compound, symmetry, system, theory, (S²σ/τ)_max at T = 300 K [×10¹⁰ W/(m K² s)], (S²σ/τ)_max at T = 600 K [×10¹⁰ W/(m K² s)], (S²σ/τ)_max at T = 900 K [×10¹⁰ W/(m K² s)]
Ca6TeSe5, C2/m, holes, HSE06 with spin–orbit coupling, 5.5, 14, 24